{"compound": "CuGa2PtSr", "space_group": "No. 129", "system": "(001) in-plane biaxial strain of +1.5%", "method": "AM05", "remark": "doubtful", "density of states within about 0.2 eV of the Fermi level [states/eV per atom]": 0.490}